r²SCAN run on AgNa2F4 (space group P21/c), absolute temperature 300 K finished: frequency below which phonons contribute 50% of κL = 49 cm^-1, frequency below which phonons contribute 90% of κL = 160 cm^-1
r²SCAN run on marcasite-type RuP2 finished: shear modulus G = 153 GPa, E = 365 GPa, transverse contraction ratio = 0.20, theoretical density = 6.19 g/cm3, bulk modulus of elasticity = 197 GPa, universal elastic anisotropy (AU) = 0.46; vs lab value: density 6.256 g/cm³ (loellingite, 298 K)
PET-OMat-S (machine-learned potential) run on HfBC (space group P63/mmc) finished: volume per atom = 9.4 Å^3/atom
DD-RSH-CAM with spin-orbit coupling run on K3B6O10Br (space group R3m), on the r2SCAN structure finished: computed Eg = 8.70 eV